{"formula": "CaCo2Sn2", "sg": "C2/m", "xc": "r2SCAN", "electronic density of states N(EF) with SO coupling [per eV per atom]": 0.49}
{"formula": "ZrIr", "sg": "P21/m", "xc": "r2SCAN", "electronic density of states N(EF) with SO coupling [per eV per atom]": 0.51, "E_coh (SOC) [eV per atom]": 6.92}
{"formula": "HfZr2Pd4P4", "sg": "Pm", "xc": "r2SCAN", "electronic density of states N(EF) with SO coupling [per eV per atom]": 0.10}
{"formula": "V4CTe5", "sg": "C2/m", "xc": "r2SCAN+rVV10", "electronic density of states N(EF) with SO coupling [per eV per atom]": 0.42}
{"formula": "Sc2Bi", "sg": "I4/mmm", "xc": "r2SCAN", "electronic density of states N(EF) with SO coupling [per eV per atom]": 0.70}
{"formula": "Ti4AuSi4", "sg": "C2/m", "xc": "r2SCAN", "electronic density of states N(EF) with SO coupling [per eV per atom]": 0.48}
{"formula": "CaAuAl", "sg": "P21/m", "xc": "r2SCAN", "electronic density of states N(EF) with SO coupling [per eV per atom]": 0.48}
{"formula": "AgAu2Bi", "sg": "P4/mmm", "xc": "r2SCAN", "electronic density of states N(EF) with SO coupling [per eV per atom]": 0.38}
{"formula": "Y8NTe4Se3", "sg": "R-3m", "xc": "r2SCAN+rVV10", "electronic density of states N(EF) with SO coupling [per eV per atom]": 0.38}
{"formula": "Hf2V4Ge3C3", "sg": "C2/c", "xc": "r2SCAN", "electronic density of states N(EF) with SO coupling [per eV per atom]": 0.59}
{"formula": "Nb2PtGa", "sg": "Pmmm", "xc": "r2SCAN", "electronic density of states N(EF) with SO coupling [per eV per atom]": 0.64}
{"formula": "Sr2Ca4Bi3O2", "sg": "I4/mmm", "xc": "r2SCAN+rVV10", "electronic density of states N(EF) with SO coupling [per eV per atom]": 0.31}
{"formula": "MnPt5Ag2", "sg": "I4/mmm", "xc": "r2SCAN", "electronic density of states N(EF) with SO coupling [per eV per atom]": 0.65}
{"formula": "Cu2Au3Al2", "sg": "C2/m", "xc": "r2SCAN", "electronic density of states N(EF) with SO coupling [per eV per atom]": 0.27}
{"formula": "Zr4Pt", "sg": "I4/mmm", "xc": "r2SCAN", "electronic density of states N(EF) with SO coupling [per eV per atom]": 0.95, "E_coh (SOC) [eV per atom]": 5.93}
{"formula": "Ni8Si2Sb", "sg": "C2/m", "xc": "r2SCAN", "electronic density of states N(EF) with SO coupling [per eV per atom]": 0.67}
{"formula": "Ba2AuBi", "sg": "P4/mmm", "xc": "r2SCAN+rVV10", "electronic density of states N(EF) with SO coupling [per eV per atom]": 0.35}
{"formula": "Sc3Hf2TaN6", "sg": "C2/m", "xc": "r2SCAN", "electronic density of states N(EF) with SO coupling [per eV per atom]": 0.27, "E_coh (SOC) [eV per atom]": 7.00}
{"formula": "Sc4PtCu3", "sg": "R-3m", "xc": "r2SCAN", "electronic density of states N(EF) with SO coupling [per eV per atom]": 0.62, "E_coh (SOC) [eV per atom]": 4.67}
{"formula": "Ta3Cr8Ga", "sg": "P3m1", "xc": "r2SCAN", "electronic density of states N(EF) with SO coupling [per eV per atom]": 0.52}
{"formula": "Ti11Pt4Zn9", "sg": "Cmmm", "xc": "r2SCAN", "electronic density of states N(EF) with SO coupling [per eV per atom]": 0.44, "E_coh (SOC) [eV per atom]": 4.03}
{"formula": "Ir3Zn", "sg": "I4/mmm", "xc": "r2SCAN", "electronic density of states N(EF) with SO coupling [per eV per atom]": 0.53, "E_coh (SOC) [eV per atom]": 5.24}
{"formula": "CaHf2Ir2", "sg": "I4/mmm", "xc": "r2SCAN", "electronic density of states N(EF) with SO coupling [per eV per atom]": 0.59, "E_coh (SOC) [eV per atom]": 6.22}
{"formula": "Ta6MnIn", "sg": "Pm-3", "xc": "r2SCAN", "electronic density of states N(EF) with SO coupling [per eV per atom]": 0.64}